| Compound | Space group | Theory | Result |
|---|---|---|---|
| HfZrN2 | P4/nmm | SevenNet-0 (machine-learned potential) | cell volume 96.01 Å³; number of formula units Z 2 |
| BaAl2Te4 | P4/nbm | HSE | unit cell volume (Z = 2) 500.4 Å³; volume per atom 35.74 Å³ |
| ZrCr3N4 | R-3m | SevenNet-l3i5 (machine-learned potential) | unit cell volume (hexagonal axes) 231.7 Å³; number of formula units Z 3 |
| FeSeS | P213 | r²SCAN | unit cell volume 174.6 Å³; number of atoms in the cell 12 |
| HfRhZn2 | Cmm2 | GGA-PBEsol | unit-cell volume 123.6 Å³; number of formula units Z 2 |
| Sc2GeSe | P4/mmm | TPSS | volume of the unit cell (4 atoms) 82.46 Å³; volume per atom 20.62 Å³ |
| HfTaMo | Amm2 | r²SCAN | volume of the unit cell 451.7 Å³; number of atoms in the cell 24 |
| TaPt | Pmma | mBEEF | unit cell volume (Z = 2) 62.43 Å³; volume per atom 15.61 Å³ |